formula, symmetry, functional, result
LaBaF5, C2/c, r2SCAN, unit cell volume 462.6 Å³; number of formula units Z 4; volume per atom 16.52 Å³
BaGaAsO, Cmcm, r2SCAN+rVV10, unit cell volume (Z = 4) 333.8 Å³